Computed values

K4ZnAs2 (R-3m) was studied in r²SCANh, where its enthalpy of formation equals -0.6 eV atom⁻¹.